DFT results

| Compound | Space group | Functional | net magnetic moment μ [μB/atom] |
|---|---|---|---|
| AcNiF7 | P21, no. 4 | r²SCAN | 0.00 |
| Li2CuBe | F-43m, no. 216 | r²SCAN | 0.00 |
| Hf3Al3C5 | P63/mmc | r²SCAN | 0.00 |
| CsNaAc2O4 | P-6m2 | r²SCAN | 0.00 |
| zirconium triiodide (ZrI3) | P-62c, no. 190 | r²SCAN+D4 | 0.00 |
| Li4Pd2HF | P3m1, no. 156 | r²SCAN | 0.00 |
| tritin tetroxide (Sn3O4) | Pccn, no. 56 | r²SCAN | 0.00 |
| CrNi2B4 | P42/mmc, no. 131 | r²SCAN | 0.00 |